First-principles data

Crystal, Symmetry, Case, Theory, Minimum optical phonon frequency ω_min at the Γ point (imaginary modes negative) [cm-1]
Ge1 Ni2 Sc2, "Immm, no. 71", +2% biaxial strain in the (010) plane, HSE06 hybrid DFT, 119.7